DFT results

TiVGaN [P3̄m1]
functional: DFT-r2SCAN
energy above hull: 37 meV/atom
cohesive energy: 5.34 eV/atom
states at Fermi level: 0.45 per eV per atom
unenhanced Sommerfeld coefficient: 4.24 mJ/(mol K²)
density: 6.21 g/cm³

LaMgOsO6 [P312]
functional: DFT-r2SCAN
energy above hull: 33 meV/atom
cohesive energy: 5.67 eV/atom
states at Fermi level: 0.44 per eV per atom
unenhanced Sommerfeld coefficient: 9.36 mJ/(mol K²)
density: 6.22 g/cm³
formation energy with spin-orbit coupling: -2.250 eV/atom

NiGe [P4/nmm]
functional: DFT-r2SCAN
energy above hull: 122 meV/atom
cohesive energy: 4.41 eV/atom
states at Fermi level: 0.29 per eV per atom
unenhanced Sommerfeld coefficient: 1.36 mJ/(mol K²)
density: 8.41 g/cm³

La2MgIn [Pmmm]
functional: DFT-r2SCAN
energy above hull: 38 meV/atom
cohesive energy: 3.38 eV/atom
states at Fermi level: 0.84 per eV per atom
unenhanced Sommerfeld coefficient: 7.88 mJ/(mol K²)
density: 5.61 g/cm³